{"compound": "La2MnGaO6", "space_group": "P21/c, monoclinic", "method": "r2SCAN+U", "total magnetic moment per atom [Bohr magnetons per atom]": 0.4}
{"compound": "Li4Ni3Ti3Nb2O16", "space_group": "P1, triclinic", "method": "r2SCAN+U", "total magnetic moment per atom [Bohr magnetons per atom]": 0.0}
{"compound": "Ga4SnSb2Te", "space_group": "I-4, tetragonal", "method": "HSE06 hybrid DFT", "total magnetic moment per atom [Bohr magnetons per atom]": 0.0}
{"compound": "Rh2Zn2H", "space_group": "Cmce", "method": "r2SCAN meta-GGA", "total magnetic moment per atom [Bohr magnetons per atom]": 0.0}
{"compound": "TiV2Pt6", "space_group": "Immm", "method": "r2SCAN meta-GGA", "total magnetic moment per atom [Bohr magnetons per atom]": 0.0}
{"compound": "Pu3SnH", "space_group": "Pm-3m, cubic", "method": "r2SCAN meta-GGA", "total magnetic moment per atom [Bohr magnetons per atom]": 3.8}
{"compound": "TlMnFeS3", "space_group": "P-1", "method": "r2SCAN meta-GGA", "total magnetic moment per atom [Bohr magnetons per atom]": 0.0}
{"compound": "Ti2VGa2", "space_group": "P4/mbm, tetragonal", "method": "r2SCAN meta-GGA", "total magnetic moment per atom [Bohr magnetons per atom]": 0.0}
{"compound": "Sc2Ti2O7", "space_group": "C2/m, monoclinic", "method": "r2SCANh", "total magnetic moment per atom [Bohr magnetons per atom]": 0.0}
{"compound": "Ti3NbGe2", "space_group": "P-62m", "method": "r2SCAN meta-GGA", "total magnetic moment per atom [Bohr magnetons per atom]": 0.0}
{"compound": "V2CrGaO6", "space_group": "R3, rhombohedral", "method": "DFT-LDA", "total magnetic moment per atom [Bohr magnetons per atom]": 0.1}
{"compound": "MnPt3Ni4", "space_group": "P4/mmm", "system": "-0.5% biaxial strain in the (001) plane", "method": "HSE12s", "remark": "not the ground state", "total magnetic moment per atom [Bohr magnetons per atom]": 1.2}